First-principles data

| Formula | Space group | Method | Remark | Result |
|---|---|---|---|---|
| LiMgCd3InO6 | C2 | r2SCAN | - | total spin moment 0.00 μB/formula unit |
| EuRuAs | P4/nmm | rVV10 | another spin order may be lower | magnetic moment per formula unit 7.31 μB |